First-principles data

## CaYSe₂ (P4/mmm, #123)
r2SCAN results
energy above hull: 20 meV/atom
cohesive energy: 4.96 eV/atom
states at Fermi level: 0.29 per eV per atom
unenhanced Sommerfeld coefficient: 2.76 mJ/(mol K²)
density: 4.83 g/cm³

## HfTi₂Si₂ (P4/mbm, #127)
r2SCAN results
energy above hull: 83 meV/atom
cohesive energy: 5.79 eV/atom
states at Fermi level: 0.73 per eV per atom
unenhanced Sommerfeld coefficient: 8.55 mJ/(mol K²)
density: 6.85 g/cm³
formation energy with spin-orbit coupling: -0.780 eV/atom

## Ca2MgZn16 (R3m)
r2SCAN results
energy above hull: 18 meV/atom
cohesive energy: 1.76 eV/atom
states at Fermi level: 0.32 per eV per atom
unenhanced Sommerfeld coefficient: 14.2 mJ/(mol K²)
density: 6.24 g/cm³

## La₂Ir₄AuGe₃ (P4̄m2, #115)
r2SCAN results
energy above hull: 81 meV/atom
cohesive energy: 5.87 eV/atom
states at Fermi level: 0.48 per eV per atom
unenhanced Sommerfeld coefficient: 11.4 mJ/(mol K²)
density: 12.68 g/cm³
formation energy with spin-orbit coupling: -0.713 eV/atom

## Ca2EuP2 (P-3m1)
r²SCAN+rVV10 results
energy above hull: 25 meV/atom
cohesive energy: 4.12 eV/atom
states at Fermi level: 0.11 per eV per atom
unenhanced Sommerfeld coefficient: 1.30 mJ/(mol K²)
density: 3.59 g/cm³

## Sc₅Co₂Sn (I4/mcm, #140)
r2SCAN results
energy above hull: 70 meV/atom
cohesive energy: 4.44 eV/atom
states at Fermi level: 0.63 per eV per atom
unenhanced Sommerfeld coefficient: 11.84 mJ/(mol K²)
density: 4.68 g/cm³
formation energy with spin-orbit coupling: -0.335 eV/atom

## Ti₅Mn₄Co (P4/mmm, #123)
r2SCAN results
energy above hull: 6 meV/atom
cohesive energy: 4.29 eV/atom
states at Fermi level: 0.72 per eV per atom
unenhanced Sommerfeld coefficient: 17.0 mJ/(mol K²)
density: 6.40 g/cm³

## CaMnGa₃ (I4̄m2, #119)
r2SCAN results
energy above hull: 28 meV/atom
cohesive energy: 3.19 eV/atom
states at Fermi level: 0.28 per eV per atom
unenhanced Sommerfeld coefficient: 3.25 mJ/(mol K²)
density: 5.24 g/cm³

## Ta9NbSeS3 (P4mm)
r²SCAN+rVV10 results
energy above hull: 29 meV/atom
cohesive energy: 7.29 eV/atom
states at Fermi level: 0.48 per eV per atom
unenhanced Sommerfeld coefficient: 15.8 mJ/(mol K²)
density: 12.92 g/cm³
formation energy with spin-orbit coupling: -0.593 eV/atom

## TaV₃Te₈ (P6̄m2, #187)
r²SCAN+rVV10 results
energy above hull: 111 meV/atom
cohesive energy: 4.00 eV/atom
states at Fermi level: 0.30 per eV per atom
unenhanced Sommerfeld coefficient: 8.6 mJ/(mol K²)
density: 7.11 g/cm³
formation energy with spin-orbit coupling: -0.401 eV/atom

## UCoSn (P-62m)
r2SCAN results
energy above hull: 0.0 meV/atom
cohesive energy: 4.69 eV/atom
states at Fermi level: 0.50 per eV per atom
unenhanced Sommerfeld coefficient: 3.57 mJ/(mol K²)
density: 11.71 g/cm³
formation energy with spin-orbit coupling: -0.222 eV/atom
experiment: Sommerfeld coefficient = 60.9 mJ/(mol K²) (ZrNiAl type, low-temperature C/T, lowest T or extrapolated to 0 K)

## Cu2ZrTe3 (P21/m)
r²SCAN+rVV10 results
energy above hull: 23 meV/atom
cohesive energy: 4.20 eV/atom
states at Fermi level: 0.05 per eV per atom
unenhanced Sommerfeld coefficient: 0.66 mJ/(mol K²)
density: 6.42 g/cm³
formation energy with spin-orbit coupling: -0.565 eV/atom

## Nb₂FeNi₉ (P4/mmm, #123)
r2SCAN results
energy above hull: 78 meV/atom
cohesive energy: 5.10 eV/atom
states at Fermi level: 0.85 per eV per atom
unenhanced Sommerfeld coefficient: 24.1 mJ/(mol K²)
density: 9.12 g/cm³

## YMoGe (Pnma, #62)
r2SCAN results
energy above hull: 96 meV/atom
cohesive energy: 5.10 eV/atom
states at Fermi level: 0.44 per eV per atom
unenhanced Sommerfeld coefficient: 3.09 mJ/(mol K²)
density: 7.20 g/cm³

## ZrCu₇Ga₅ (Imm2, #44)
r2SCAN results
energy above hull: 8 meV/atom
cohesive energy: 3.86 eV/atom
states at Fermi level: 0.27 per eV per atom
unenhanced Sommerfeld coefficient: 8.2 mJ/(mol K²)
density: 8.31 g/cm³

## MnFeAlSi (I4̄m2, #119)
r2SCAN results
energy above hull: 52 meV/atom
cohesive energy: 4.31 eV/atom
states at Fermi level: 0.32 per eV per atom
unenhanced Sommerfeld coefficient: 2.96 mJ/(mol K²)
density: 5.58 g/cm³

## Zr₄Ni₂H₉ (P1̄, #2)
r2SCAN results
energy above hull: 48 meV/atom
cohesive energy: 4.04 eV/atom
states at Fermi level: 0.30 per eV per atom
unenhanced Sommerfeld coefficient: 10.5 mJ/(mol K²)
density: 6.24 g/cm³

## Co₂Ni₅Pd (Pbam, #55)
r2SCAN results
energy above hull: 57 meV/atom
cohesive energy: 4.56 eV/atom
states at Fermi level: 1.27 per eV per atom
unenhanced Sommerfeld coefficient: 24.00 mJ/(mol K²)
density: 9.52 g/cm³

## ZrTiCo₂Ir₂Zn₂ (P4̄m2, #115)
r2SCAN results
energy above hull: 67 meV/atom
cohesive energy: 5.14 eV/atom
states at Fermi level: 0.28 per eV per atom
unenhanced Sommerfeld coefficient: 5.28 mJ/(mol K²)
density: 11.33 g/cm³
formation energy with spin-orbit coupling: -0.504 eV/atom

## MgNiPdZn (F-43m)
r2SCAN results
energy above hull: 101 meV/atom
cohesive energy: 3.37 eV/atom
states at Fermi level: 0.45 per eV per atom
unenhanced Sommerfeld coefficient: 4.24 mJ/(mol K²)
density: 7.76 g/cm³

## Ca₃NiSi₂ (Pnma, #62)
r2SCAN results
energy above hull: 92 meV/atom
cohesive energy: 3.85 eV/atom
states at Fermi level: 0.63 per eV per atom
unenhanced Sommerfeld coefficient: 8.94 mJ/(mol K²)
density: 2.74 g/cm³

## NaSn5Br12 (C2/m)
r²SCAN+rVV10 results
energy above hull: 71 meV/atom
cohesive energy: 2.87 eV/atom
states at Fermi level: 0.45 per eV per atom
unenhanced Sommerfeld coefficient: 18.9 mJ/(mol K²)
density: 4.45 g/cm³
formation energy with spin-orbit coupling: -0.850 eV/atom

## ScFe₄Zn (F4̄3m, #216)
r2SCAN results
energy above hull: 113 meV/atom
cohesive energy: 4.06 eV/atom
states at Fermi level: 0.46 per eV per atom
unenhanced Sommerfeld coefficient: 6.48 mJ/(mol K²)
density: 6.66 g/cm³

## Tm2FeC4 (Ibam)
r2SCAN results
energy above hull: 0.0 meV/atom
states at Fermi level: 0.02 per eV per atom
unenhanced Sommerfeld coefficient: 0.35 mJ/(mol K²)
density: 8.55 g/cm³
net moment without 4f moments: 0.00 μB per formula unit

## Ba₂RhAuAs₂ (P6̄m2, #187)
r²SCAN+rVV10 results
energy above hull: 93 meV/atom
cohesive energy: 4.33 eV/atom
states at Fermi level: 0.44 per eV per atom
unenhanced Sommerfeld coefficient: 6.24 mJ/(mol K²)
density: 7.69 g/cm³
formation energy with spin-orbit coupling: -0.963 eV/atom

## LaFeIn (C2/m)
r2SCAN results
energy above hull: 234 meV/atom
cohesive energy: 3.87 eV/atom
states at Fermi level: 0.41 per eV per atom
unenhanced Sommerfeld coefficient: 2.88 mJ/(mol K²)
density: 7.11 g/cm³

## Hf₃Rh₄ (R3̄, #148)
r2SCAN results
energy above hull: 11 meV/atom
cohesive energy: 6.77 eV/atom
states at Fermi level: 0.59 per eV per atom
unenhanced Sommerfeld coefficient: 9.66 mJ/(mol K²)
density: 13.51 g/cm³
formation energy with spin-orbit coupling: -0.941 eV/atom

## Li₃Ce₂HfS₆ (C2/m, #12)
r2SCAN results
energy above hull: 65 meV/atom
cohesive energy: 4.97 eV/atom
states at Fermi level: 0.38 per eV per atom
unenhanced Sommerfeld coefficient: 10.7 mJ/(mol K²)
density: 4.45 g/cm³
formation energy with spin-orbit coupling: -1.902 eV/atom

## La₈Sb₃PTe₄ (R3̄m, #166)
r²SCAN+rVV10 results
energy above hull: 16 meV/atom
cohesive energy: 5.24 eV/atom
states at Fermi level: 0.44 per eV per atom
unenhanced Sommerfeld coefficient: 16.6 mJ/(mol K²)
density: 6.27 g/cm³
formation energy with spin-orbit coupling: -1.755 eV/atom

## Th3NbN6 (Cmc21)
r2SCAN results
energy above hull: 69 meV/atom
cohesive energy: 6.89 eV/atom
states at Fermi level: 0.46 per eV per atom
unenhanced Sommerfeld coefficient: 10.8 mJ/(mol K²)
density: 8.95 g/cm³
formation energy with spin-orbit coupling: -1.595 eV/atom

## Ni₂PtSi₂ (P4/mbm, #127)
r2SCAN results
energy above hull: 98 meV/atom
cohesive energy: 5.36 eV/atom
states at Fermi level: 0.13 per eV per atom
unenhanced Sommerfeld coefficient: 1.55 mJ/(mol K²)
density: 10.13 g/cm³
formation energy with spin-orbit coupling: -0.483 eV/atom

## Ca₂In₅Sn (Pbam, #55)
r2SCAN results
energy above hull: 35 meV/atom
cohesive energy: 2.84 eV/atom
states at Fermi level: 0.45 per eV per atom
unenhanced Sommerfeld coefficient: 8.48 mJ/(mol K²)
density: 6.20 g/cm³
formation energy with spin-orbit coupling: -0.413 eV/atom